Computed values

Formula & Space group & Method & Directionally averaged hole effective mass (harmonic mean) [m_e] & Energy relative to the Immm ordering [meV per atom] \\
\hline
SrCa2Te3 & C2/c & r²SCAN & 0.361 & -0.346 \\